Computed values

Q: What does MACE-MPA-0 (machine-learned potential) give for Al3BAs3Sb (Amm2)?
A: The unit-cell volume (Z = 2) is 355.3 Å³.

Task: estimate the optB86b-vdW result for SbI3Br2Cl6 (P-1).
Answer: cell volume V (Z = 1) 391.7 Å³

Task: estimate the r2SCAN result for HfCuAu4 (C2/m).
Answer: cell volume 205.8 Å³ and number of atoms in the cell 12

Task: estimate the revPBE+D3(BJ) result for InAlPBi (Pmm2).
Answer: unit cell volume (Z = 1) 111.6 Å³

Task: estimate the MACE-MPA-0 (machine-learned potential) result for L12 Pt3Ag.
Answer: cell volume V (4 atoms) 63.55 Å³ and volume per atom 15.89 Å³

Q: What does Stillinger-Weber (force field) give for HgZn5SeTe5 (P3m1)?
A: The cell volume is 337.8 Å³, the number of formula units Z is 1 and the volume per atom is 28.15 Å³.

Task: estimate the PBE result for Cs2O (I422).
Answer: unit cell volume 945.3 Å³ and number of formula units Z 10

Q: What does r2SCAN give for Mn3InAl5 (P4/nmm)?
A: The unit cell volume (Z = 4) is 557.3 Å³.

Task: estimate the r2SCAN+rVV10 result for AgTaO3 (R-3c).
Answer: cell volume V (hexagonal axes, Z = 6) 361.3 Å³

Task: estimate the r2SCAN result for Li2LaTa2O7 (I4/mmm).
Answer: conventional cell volume (24 atoms) 287.5 Å³

Task: estimate the PBEsol result for Ir3Ni5 (Cmmm).
Answer: volume of the conventional unit cell (Z = 2) 189.4 Å³

Q: What does PET-OMat-S (machine-learned potential) give for Cd2Zn2SeTe3 (P3m1)?
A: The unit-cell volume is 251.0 Å³ and the number of formula units Z is 1.

Q: What does PBE+D3(BJ) give for NbWMo2S8 (Pmm2)?
A: The cell volume is 210.5 Å³ and the number of atoms in the cell is 12.

Task: estimate the r2SCAN result for Ba4BiScTi4O15 (Cmmm).
Answer: conventional cell volume 641.5 Å³ and number of atoms in the cell 50

Task: estimate the N12 result for Hf2Pt3Si4 (P-3m1).
Answer: unit cell volume 156.4 Å³ and number of atoms in the cell 9

Q: What does PBEsol give for Na3SeO4F (I4/mcm)?
A: The unit cell volume (36 atoms) is 465.3 Å³.